compound; symmetry; method; result
SnAgSc; F-43m; DFT (r2SCAN); "electrons per atom (filled shells, Sn 5p) 3.4; band centre from the Fermi level (filled shells, Sn 5p) -2.54 eV"
InNi₄Mn; F-43m; DFT (r2SCAN); "electrons per atom (filled shells, Mn 3d) 5.6; band centre from the Fermi level (filled shells, Mn 3d) -3.07 eV; electrons per atom (filled shells, Ni 3d) 8.9; band centre from the Fermi level (filled shells, Ni 3d) -2.04 eV; electrons per atom (filled shells, In 5s) 1.3; band centre from the Fermi level (filled shells, In 5s) -7.03 eV"